Computed values

compound & space group & functional & result \\
\hline
Ti4Al3 & P6/mmm & r²SCAN & average Ti Bader charge 0.64 e; average Al Bader charge -0.85 e \\
Ho21Cs6Te34Cl & C2/m & r2SCAN+rVV10 & average Cs Bader charge 0.82 e; average Ho Bader charge 1.77 e; average Te Bader charge -1.21 e; average Cl Bader charge -0.87 e \\